tetragonal CaC₂ | PET-OMAD-S+D3(BJ) (machine-learned potential) | unit cell volume: 89.65 Å³ | number of formula units Z: 2
CaMg₂Bi₂ in P3̄m1 | r2SCAN+D4 | unit cell volume (5 atoms): 148.8 Å³